Calculated properties

FeB-type YPt (Pnma, orthorhombic) by r²SCAN -> conventional cell volume (8 atoms) 176.5 Å³, volume per atom 22.06 Å³
rhombohedral aluminium trifluoride by GGA-PBEsol -> unit cell volume (hexagonal axes) 265.2 Å³, number of atoms in the cell 24, volume per atom 11.05 Å³
Pb27CuSn8Te36 (Pm) by r²SCAN+rVV10 -> unit-cell volume (Z = 1) 2416 Å³
tetragonal YOAt (P4/nmm, tetragonal) by r²SCAN+rVV10 -> volume of the conventional unit cell (Z = 2) 148.9 Å³
tetragonal Sr₂₁Nd₆O₂₆ (I4/mmm, tetragonal) by r²SCAN -> cell volume V 1828 Å³, number of atoms in the cell 106
SnS (C2/m) by HSE06+D3 -> cell volume 367.4 Å³, number of formula units Z 8
CaGeF6 (R-3) by vdW-DF2 -> conventional cell volume (hexagonal axes, Z = 3) 350.8 Å³
ScTa5C5 (C2/m) by r²SCAN -> volume of the unit cell (22 atoms) 265.3 Å³